Computed values

Cl6 Fr3 Mo1 (space group P-31c)
functional: r2SCAN+U+rVV10
site-projected magnetic moment of Mo: 2.18 μB

Hf1 Mn1 Pt6 (space group P4/mmm)
functional: r²SCAN
site-projected magnetic moment of Mn: 4.19 μB

Sr2NiRuO6 (space group I4/m)
functional: r2SCAN+U
site-projected magnetic moment of Ni: 1.72 μB
site-projected magnetic moment of Ru: 1.11 μB

Nb1 O7 V2 (space group Pa-3)
functional: r2SCAN+U
site-projected magnetic moment of Nb: 0.14 μB
site-projected magnetic moment of V: 0.34 μB

Ba1 Mo2 O8 V1 (space group P-3m1)
functional: r2SCAN+U
site-projected magnetic moment of V: 2.01 μB
site-projected magnetic moment of Mo: 0.11 μB

Ce2 La3 P6 Th1 (space group C2/m)
functional: r2SCAN+rVV10
site-projected magnetic moment of Ce: 0.89 μB

Ag1 Fe1 Sb6 (space group C2/m)
functional: r2SCAN+rVV10
site-projected magnetic moment of Fe: 0.81 μB

BaInCrF6 (space group P3m1)
functional: r2SCAN+U
site-projected magnetic moment of Cr: 2.40 μB

Sc3MnRh4 (space group R-3m)
functional: r²SCAN
site-projected magnetic moment of Mn: 4.07 μB

Fr3CuCl5 (space group I4/mcm)
functional: r2SCAN+rVV10
site-projected magnetic moment of Cu: 0.59 μB

B3 Cd4 O10 Yb1 (space group Cm)
functional: r²SCAN
site-projected magnetic moment of Yb: 0.93 μB

O7 Sr3 Ta1 Ti1 (space group Imm2)
functional: r2SCAN+U
site-projected magnetic moment of Ti: 0.44 μB

Np3 Se4 (space group I-43d)
functional: r²SCAN
site-projected magnetic moment of Np: 3.91 μB
site-projected magnetic moment of Se: -0.05 μB

Co1 Fe4 Ta1 (space group F-43m)
functional: r²SCAN
site-projected magnetic moment of Ta: -0.67 μB
site-projected magnetic moment of Fe: 2.38 μB
site-projected magnetic moment of Co: 1.93 μB

B3 Mn1 Mo1 (space group Cmcm)
functional: r²SCAN
site-projected magnetic moment of Mo: -0.09 μB
site-projected magnetic moment of Mn: 2.20 μB

RbTlUBr6 (space group P-31c)
functional: r2SCAN+U
site-projected magnetic moment of U: 1.97 μB